Computed values

At the SevenNet-0 (machine-learned potential) level, GdCd2 (space group Fd-3m) shows a volume of the unit cell (24 atoms) of 595.3 Å³ and a volume per atom of 24.80 Å³.
According to r²SCAN, MgBF4Br (space group P4_2/mmc) has a volume of the conventional unit cell (Z = 2) of 235.6 Å³.
At the r2SCAN+rVV10 level, SrBaSi4 (space group Pnma) shows a cell volume V of 649.7 Å³ and a number of formula units Z of 4.
At the rev-vdW-DF2 level, C5P4 (space group R3c) shows a cell volume (hexagonal axes) of 1117 Å³ and a number of atoms in the cell of 54.
At the PBEsol level, RuSr2N2 (space group I4/mmm) shows a unit cell volume of 186.5 Å³ and a number of formula units Z of 2.
According to PET-OMat-S (machine-learned potential), C11b PdTi2 has a cell volume V of 96.93 Å³, a number of atoms in the cell of 6 and a volume per atom of 16.15 Å³.
At the revTPSS level, Sr3ZnGa3Si2 (space group P-62m) shows a conventional cell volume (9 atoms) of 203.7 Å³.
At the PET-OMat-S (machine-learned potential) level, RuSi (space group P4/nmm) shows a conventional cell volume of 53.70 Å³ and a number of atoms in the cell of 4.
At the PET-OMat-S (machine-learned potential) level, Eu2BiSb2 (space group Immm) shows a conventional cell volume (10 atoms) of 320.3 Å³.
At the r²SCAN level, Li2RbTeF (space group P4/mmm) shows a volume of the conventional unit cell (Z = 1) of 117.9 Å³.
According to PBEsol, Sc6MnZnN2 (space group R32) has a volume of the unit cell (hexagonal axes, 30 atoms) of 492.6 Å³.
According to PBEsol, Na2BeC2N4 (space group Pn-3m) has a conventional cell volume of 293.4 Å³ and a number of atoms in the cell of 18.
According to r²SCAN, Bi3Ba2KO9 (space group P-3m1) has a unit cell volume (Z = 1) of 239.7 Å³.
At the r²SCAN level, Ca2Cd3As3 (space group P4mm) shows a conventional cell volume of 186.4 Å³ and a number of formula units Z of 1.
At the r²SCAN level, K3Ca12Bi4Se3Br9 (space group R32) shows a conventional cell volume (hexagonal axes, 93 atoms) of 2970 Å³ and a volume per atom of 31.94 Å³.
At the PET-OMat-S (machine-learned potential) level, Ta10Ge3Si3 (space group Fmm2) shows a conventional cell volume (64 atoms) of 1052 Å³.
According to r²SCAN, Cu2CsF7 (space group Pmma) has a unit cell volume of 285.6 Å³ and a number of formula units Z of 2.
According to PET-MAD-S 1.6 (machine-learned potential), CdHgZnTe3 (space group P3m1) has a volume of the unit cell of 198.0 Å³ and a number of formula units Z of 1.
At the r2SCAN+D3(BJ) level, beta-SiBr4 shows a conventional cell volume (Z = 4) of 667.9 Å³ and a volume per atom of 33.40 Å³.
At the PET-OMat-S+D3(BJ) (machine-learned potential) level, trigonal Se (space group P3121) shows a cell volume of 75.89 Å³ and a number of atoms in the cell of 3.
According to PET-MAD-S 1.6 (machine-learned potential), GeSSe (space group Pc) has a cell volume (12 atoms) of 314.0 Å³.
At the HSE06 level, W3N (space group P6_322) shows a unit cell volume of 104.6 Å³ and a number of atoms in the cell of 8.
At the r²SCAN level, 3R-RhCuO2 shows a cell volume V (hexagonal axes) of 141.1 Å³ and a number of atoms in the cell of 12.
At the r2SCAN+rVV10 level, SnHoCsCl6 (space group P312) shows a volume of the conventional unit cell of 324.2 Å³ and a number of formula units Z of 1.